## Mg$_{12}$RhZn$_6$ in R-3
r2SCAN results
real relative permittivity (n² − k²) at 633 nm: -25
ε″(633 nm): 25

## Co$_2$Al$_5$ in P6$_3$/mmc
r2SCAN results
percentage lattice strain Δa/a at 1% volume dilatation: 0.34
percent expansion of the c axis for 1% volume expansion: 0.32

## Sn$_6$AsTe$_3$Se$_2$ in C2/m
r²SCAN+rVV10 results
tin 5s occupation number per atom: 1.8
DOS-weighted average of E − E$_F$ over occupied Sn 5s states: -6.21 eV
tin 5p occupation number per atom: 1.9
arsenic 4s occupation number per atom: 1.7
DOS-weighted average of E − E$_F$ over occupied As 4s states: -10.70 eV
arsenic 4p occupation number per atom: 3.6

## V$_3$CoIr$_6$ in P2$_1$/m
r2SCAN results
spontaneous magnetization: 0.022 T
spin polarization at the Fermi level: -19 %

## GeNb$_2$Te$_4$ in P2$_1$/c, (001)-oriented surface
r²SCAN+D4 results
surface ionization potential: 4.58 eV

## SrNH (strontium imide) in Pnma
r2SCAN results
cell volume per atom: 13.9 Å3/atom

## LaCeRu$_2$Sn$_2$ in Cm, Mössbauer hyperfine parameters of 119Sn
r2SCAN results
mean IS (vs. CaSnO$_3$ or SnO$_2$): 1.82 mm/s

## kotoite-type cadmium orthoborate, at 300 K
r2SCAN results
κ$_L$: 3.5 W/mK
phonon thermal conductivity of the isotopically pure crystal: 3.6 W/mK
phonon thermal conductivity κ$_{ph}$ in grains of size 100 nm: 2.4 W/mK
lattice thermal diffusivity (D$_{lat}$): 1.4 mm²/s
C$_V$ per unit volume: 2.44 MJ/(m³ K)
heat-capacity-weighted anharmonic linewidth (% of frequency): 3.3